DFT results

At the r²SCAN shifted to the HSE06 gap level, Eu2Mg(BO3)2 (C2/m) shows a n (E ∥ c, λ = 589 nm) of 1.89, an index of refraction for b-polarized light (589 nm) of 1.92 and a RI (589 nm, ⊥ bc plane) of 2.02.